r²SCAN+DMFT at 600 K with a fixed double counting predicts that calcium lanthanum cobalt nitride (Ca7LaCo8N8) [P-4m2, no. 115] (double counting: fixed, bands: r2scan, kelvin: 600) has a magnetic ions' share of the states at the poorer edge of the gap by DMFT, taken as 0 if there is no gap or a wide band sets it of 0.00 %.